Computed values

According to PET-OMat-S (machine-learned potential), ReMnNd2Ge2 in P-4m2 (m/n superlattice, m = 1, n = 1) has an energy of formation of -0.42 eV per atom.

At the r2SCAN+rVV10 level, Pm-3m TmMg(100) on P-3m1 SrMg2As2(0001) (remark: this method failed a lab check: work of separation) shows a work of separation of 1.60 J/m².

According to r²SCAN, LaAu3Al2 in Cmcm has a colour CIELAB (L*) of 77, a colour CIELAB (a*) of 0.00, a colour CIELAB (b*) of 2 and a colour CIELAB (C*) of 2.

According to r²SCAN, AuAg2 in Immm has a states at the Fermi level of 0.24 per eV per atom.

At the HSE06 level, HfCoGa5 in P4/mmm shows a volume of 15.8 Å³ per atom.

According to r2SCAN+U shifted to the HSE06 gap, CoSrAsO6 in P312 has a calculated onset above band gap of 0.13 eV, an onset of direct absorption at 10 per μm of 2.44 eV, a direct absorption at 589 nm of 0.00 per μm and an efficiency of an ideal solar cell 0.5 μm thick by direct absorption of 16.4 %.

According to r²SCAN, SrAl2As2O7 in R32 (remark: signs depend on the cell's orientation) has a piezoelectric stress coefficient (e11) of 0.32 C/m² and a piezoelectric stress coefficient (e14) of -0.02 C/m².

At the r2SCAN+rVV10 level, H6Si2C2O3 in P321 shows a calculated band gap of 5.75 eV.

At the r2SCANh level, HfBaSe3 in Pnma shows a calculated least direct gap of 1.73 eV, a calculated band gap with spin-orbit coupling of 1.52 eV, a density of 6.57 g/cm³ and an energy above competing phases of 30 meV/atom.

According to r²SCAN, Ti2Te in P6_3/mmc has a density of states within about 0.2 eV of the Fermi level of 0.720 states/eV per atom.

According to r²SCAN, α-aluminum oxide hydroxide has a highest phonon frequency of 3281 cm-1, a highest longitudinal phonon frequency at gamma of 3281 cm-1, a mean phonon frequency of 797 cm-1, a Debye temperature of the mean phonon frequency of 1529 K, a widest phonon gap of 1858 cm-1 and a zero point energy of 148.2 meV/atom.

According to r²SCAN, Nb7Ta2 in C2/m has a shear modulus of 36.8 GPa, a Young's modulus of 103 GPa, a Poisson ratio of 0.40, a density of 10.4 g/cm³, a hydrostatic bulk modulus of 181 GPa and a universal anisotropy index of 0.77.

According to r²SCAN, TaMnNi in Imma has a nearest neighbours (Mn–Mn) of 2.40 Å, a nearest neighbours (Mn–Ni) of 2.43 Å and a nearest neighbours (Ta–Ni) of 2.82 Å.

According to r²SCAN, LaAsSe3 in Pnma has a quadrupole coupling size (As) of 37.2 MHz and a highest NQR line (As) of 20.7 MHz.

At the r²SCAN level, NiScSi3 in Cmmm shows a quadrupole coupling size (Ni) of 7.00 MHz and a highest NQR line (Ni) of 3.50 MHz.

At the r2SCAN+DMFT on the frontier bands at 600 K level, Ba3Mo2O7 in I4/mmm (bands: r2scan, kelvin: 600) shows an instantaneous local moment along one axis by DMFT on the frontier bands of 1.52 μB.

According to r²SCAN, Pu3SrRb4O12 in Im-3m has a bulk over shear modulus of 1.82, a longitudinal sound speed of 4.95 km/s, a transverse sound speed of 2.79 km/s, a mean sound speed of 3.10 km/s, a Debye temperature of 364 K and a minimum lattice thermal conductivity of 0.91 W/(m K).

At the PET-OMat-S (machine-learned potential) level, Mg2SeTe in R3m (ε_biax = -1.2% in the (0001) plane) (remark: without LO-TO splitting) shows a top optical phonon of 292 cm⁻¹.

At the r²SCAN level, Cu2GeTe3 (copper germanium telluride) in Imm2 shows a net moment of 0.00 μB per atom.

According to r²SCAN, Pb2Na2Ge2O7 in P-3 has an electrons per atom (filled shells, Pb 6s) of 1.7, a band centre from the valence band top (filled shells, Pb 6s) of -5.47 eV, an electrons per atom (filled shells, Pb 6p) of 1.1, a band centre from the valence band top (filled shells, Pb 6p) of -2.47 eV, an electrons per atom (filled shells, Ge 4s) of 0.5 and a band centre from the valence band top (filled shells, Ge 4s) of -7.01 eV.

At the r²SCAN level, a (0001)-oriented SnPd2Se3 surface in P-3m1 shows a surface energy of 0.32 J/m².

According to r²SCAN, Co2HoGe2 in I4/mmm has a plasma frequency of 3.54 eV, a rms Fermi velocity of 3.95 ×10⁵ m/s, a resistivity times mean free path of 16.3 ×10⁻¹⁶ Ω m², a lowest plasma frequency of 3.17 eV, a highest plasma frequency of 4.20 eV and a resistivity times mean free path along best axis of 12.4 ×10⁻¹⁶ Ω m².

At the r²SCAN level, Hf4ZrPd in P4/mmm shows an absorption of a small sphere in water (400 to 700 nm) of 17 μm²/μm³ and an absorption of a small sphere in water (700 to 1350 nm) of 4.6 μm²/μm³.

According to r²SCAN, NaClO2F2 in Cmcm has an energy of formation of -1.13 eV per atom.